Simulation summary

| Crystal | Space group | Theory | Remark | Result |
|---|---|---|---|---|
| Zr<sub>2</sub>Hf<sub>5</sub>C<sub>7</sub> | C2/m, monoclinic | PBEsol | - | volume of the unit cell (28 atoms) 346.0 Å³ |
| CsCl<sub>2</sub> | I4/mmm, tetragonal | r²SCAN+D4 | - | unit cell volume 461.8 Å³; number of formula units Z 4; volume per atom 38.48 Å³ |
| SmRb<sub>3</sub>P<sub>2</sub>S<sub>8</sub> | P2<sub>1</sub>, monoclinic | r²SCAN+rVV10 | - | cell volume V 741.2 Å³; number of atoms in the cell 28; volume per atom 26.47 Å³ |
| CoTi | Pm-3m | LAK | doubtful | unit cell volume 28.23 Å³; number of formula units Z 1; volume per atom 14.12 Å³ |
| VMg<sub>2</sub>O<sub>4</sub> | I4/mmm, tetragonal | r²SCAN+U | - | cell volume V 149.5 Å³; number of formula units Z 2; volume per atom 10.68 Å³ |
| AlBr<sub>2</sub>Cl | P2<sub>1</sub>/c, monoclinic | r²SCAN+D4 | - | conventional cell volume 512.3 Å³; number of formula units Z 4; volume per atom 32.02 Å³ |
| Ge<sub>2</sub>H<sub>8</sub>N<sub>2</sub> | P2<sub>1</sub>/c, monoclinic | HSE06+D3 | - | conventional cell volume 272.8 Å³; number of formula units Z 2; volume per atom 11.37 Å³ |
| AuCuAg<sub>4</sub>N<sub>2</sub>Te<sub>8</sub> | P-4, tetragonal | PBEsol | - | unit cell volume (Z = 1) 404.0 Å³; volume per atom 25.25 Å³ |
| PuCa<sub>2</sub>Rb<sub>3</sub>O<sub>6</sub> | C2/m, monoclinic | r²SCAN+U | - | unit cell volume 410.4 Å³; number of formula units Z 2 |
| AgAlTe2 | I-42d | r²SCAN+rVV10 | - | unit cell volume (16 atoms) 484.6 Å³ |
| Nb<sub>2</sub>TiS<sub>6</sub> | P3m1, trigonal | r²SCAN+rVV10 | - | cell volume V 175.9 Å³; number of atoms in the cell 9 |
| CoPtGeSi | P4mm, tetragonal | PET-OMat-S (machine-learned potential) | - | cell volume 55.59 Å³; number of formula units Z 1; volume per atom 13.90 Å³ |